r2SCAN gives O5 Sc2 Zn2 (space group R3m) a B/G of 2.90, a longitudinal wave velocity of 7.19 km s⁻¹, a S-wave velocity VS of 3.50 km s⁻¹, a Debye sound velocity vD of 3.93 km s⁻¹, a Debye temperature (ΘD) of 508 K and a lower limit of lattice thermal conductivity of 1.5 W/mK.
r2SCAN+rVV10 predicts that Ba3 Se2 Te1 (space group Immm) has a B/G of 1.73, a longitudinal wave velocity of 3.63 km s⁻¹, a S-wave velocity VS of 2.07 km s⁻¹, a Debye sound velocity vD of 2.30 km s⁻¹, a Debye temperature (ΘD) of 203 K and a lower limit of lattice thermal conductivity of 0.38 W/mK.